Computed values

Task: estimate the HSEsol result for Al<sub>3</sub>B<sub>2</sub>P<sub>3</sub>As<sub>2</sub> (R3m).
Answer: average electron effective mass 0.34 m_e